Formula; Space group; Method; Remark; Magnetic moment [μB/formula unit]
Sc-Ti-Al compound ScTi4Al8; C2/m; DFT (r2SCAN); -; 0.00
silver telluride AgTe2; Pa-3; r²SCAN+rVV10; -; 0.00
hafnium iron germanide HfFe6Ge6; P6/mmm; DFT (r2SCAN); -; 0.00
hafnium tin oxide HfSn2O4; P42/mbc; hybrid DFT (HSE06); -; 0.00
CePd6Sb; P63/mmc; DFT (r2SCAN); the magnetic order is undecided; 0.54
Li2CoGeO4; Pmn21; DFT (r2SCAN); -; 0.00
Hf6Ge; I4/mmm; DFT (r2SCAN); -; 0.00
nickel iron gallium nitride Ni2FeGaN; P4/mmm; DFT (r2SCAN); -; 2.20
Fe2Ga; P4/mmm; DFT (r2SCAN); -; 0.00
Zn8Ge4Si4SbP15; P1; r²SCANh; -; 0.00
cobalt germanide Co7Ge; Fm-3m; hybrid DFT (HSE06); -; 11.68
Li2BeSiS4; I-4; r²SCAN+rVV10; -; 0.00
K4OBr2; C2/m; r²SCAN+rVV10; -; 0.00
Co-Ni-Cu compound CoNiCu3; Imm2; SOGGA; another spin order may be lower; 1.94
cobalt zinc aluminum boride Co5Zn2AlB2; P4/mbm; DFT (r2SCAN); -; 0.00
indium gallium copper oxide InGaCuO4; R3m; SCAN; -; 1.02